Na2CaP4O12 in P4/nbm, No. 125 was studied in r2SCAN, where its highest phonon frequency equals 1357 cm-1, its highest longitudinal phonon frequency at gamma equals 1354 cm-1, its mean phonon frequency equals 499 cm-1, its Debye temperature of the mean phonon frequency equals 958 K, its widest phonon gap equals 76 cm-1 and its zero point energy equals 92.8 meV/atom.

Pd4AgBi in C2/m, No. 12 was studied in r2SCAN, where its elastic constant (C46) equals 0.0 GPa.

Within r2SCAN, Ga5N2As3 in R3m, No. 160 (at 12 gigapascals) is found to have a lowest optical phonon at the zone centre (negative if imaginary) of 40.49 cm⁻¹.

Within MACE-MPA-0 (machine-learned potential), Na2GeMoN4 in I-4, No. 82 is found to have a lowest optical phonon at the zone centre (negative if imaginary) of 127.0 cm⁻¹.